First-principles data

formula; space group; method; result
Pt3In5Sn; #15; r²SCAN; formation energy -0.59 eV/atom
TaMn3Pd12; #123; r²SCAN; mean atomic volume 15.0 A^3/atom
Sr2HfCl8; #12; r²SCAN+rVV10 shifted to the HSE06 gap; "n(0) 1.76; high-frequency dielectric constant 3.10; n(589 nm) 1.79; long-wavelength refractive-index anisotropy 0.043; optical anisotropy Δn (589 nm) 0.046; Abbe's number 34"
LiCu3TiSe4; #215; r²SCAN; "mean Li Bader volume 3.9 Å³; mean Cu Bader volume 15.4 Å³; mean Ti Bader volume 10.1 Å³; mean Se Bader volume 31.5 Å³"